According to PBEsol+D3(BJ), a sheet of SnSe2 [R-3m] (5 layers) has a surface electron affinity of 5.4 eV. In the lab, SnSe2 (P-3m1) shows a surface electron affinity of 5.18 eV (n-type). According to r2SCAN+U, CaY2VO6 [P1] has a stiffness coefficient c24 of 0.7 GPa, a stiffness coefficient c25 of -10.8 GPa, a stiffness coefficient c26 of 3.2 GPa, a stiffness coefficient c34 of -1.6 GPa, a stiffness coefficient c35 of 4.3 GPa and a stiffness coefficient c36 of -0.7 GPa. According to r2SCAN+rVV10, K3ErTm2Se6 [C2/m, no. 12] has an energy offset between the first and second valence bands of 0.00 eV. According to r2SCAN+rVV10, Ga3Te2 [P-3m1, no. 164] has a crystallographic density D_x of 5.39 g/cm³, a decomposition energy (negative if stable) of 23 meV per atom, an atomization energy per atom of 3.13 eV/atom and a N(E_F) of 0.05 per eV per atom. At the r2SCAN level, Ag2Al5 [R-3m] shows a Drude plasma energy of 8.0 eV, a ⟨v_F²⟩^(1/2) of 1.08 ×10⁶ m/s, a spin-summed density of states at the Fermi energy of 0.34 per eV per atom, an EPC constant λ of 0.42, a transport EPC parameter of 0.41 and a phonon energy at 50% of the integrated transport EPC strength λ_tr of 24 meV. At the HSE06+D3 level, CsAg5Te3 [P42/mnm] shows a calculated VBM–CBM gap of 0.6 eV. At the r2SCAN+rVV10 level, Rb2SiAs2 [Ibam, no. 72] (300 K) shows an intragranular κ_lat along the a axis (grain size 100 nm) of 0.75 W m⁻¹ K⁻¹, a lattice thermal conductivity along the b axis within a single 100 nm grain of 0.66 W m⁻¹ K⁻¹ and an intragranular κ_lat along the c axis (grain size 100 nm) of 2.1 W m⁻¹ K⁻¹. At the r2SCAN+rVV10 level, PbScInBr6 [P312, no. 149] shows a V/N of 35 A^3/atom. At the MACE-MPA-0 (machine-learned potential) level, Ca3ZnO4 [I4/mmm, no. 139] shows a min. optical phonon freq. at Γ (imag. as negative) of -126.7 cm⁻¹. At the r2SCAN level, Y2NiPtBi2 [Pm, no. 6] shows a mean net atomic charge of Y from Bader analysis of 1.69 e, a mean net atomic charge of Ni from Bader analysis of -0.82 e, a mean net atomic charge of Pt from Bader analysis of -1.53 e and a mean net atomic charge of Bi from Bader analysis of -0.51 e. According to r2SCAN, BaCa2Ga2Al2 [R-3m, no. 166] has an unscreened Drude ħω_p of 2.92 eV, a minimum unscreened plasma energy over polarizations of 2.27 eV, a lowest plasmon frequency of 11.27 eV, a solar absorptance of an opaque sample of 51 %, a light transmittance τ_v of a 10 nm layer of 18 % and a width of the hyperbolic region of 0.00 eV. According to r2SCAN, CaYON [P4/mmm, no. 123] has a Fröhlich coupling constant α for electrons of 1.19, an electron polaron binding energy of 82 meV, an effective mass of the electron polaron of 0.37 m₀, a Fröhlich α (holes) of 1.42, a hole polaron binding energy of 98 meV and a h⁺ polaron eff. mass of 0.58 m₀. According to r2SCAN, the BaZn2O3(100) surface [Cmc2_1, no. 36] has a surface energy per unit area of 0.8 J/m2. According to r2SCAN, RbLi(NO3)2 [I-42d, no. 122] has a magnetic moment of 0.0 μB per atom. According to r2SCAN shifted to the HSE06 gap, Cs3VO2(SO4)2 [P2/c, no. 13] has a long-wavelength refractive index of 1.61, an ε_inf of 2.59, a refractive index n (λ = 589 nm) of 1.63, a long-wavelength refractive-index anisotropy of 0.036, a Δn(589 nm) of 0.039 and an Abbe value of 47. According to r2SCAN, NaAg3HfTe4 [P-43m, no. 215] has a calculated minimum direct band gap of 2.461 eV.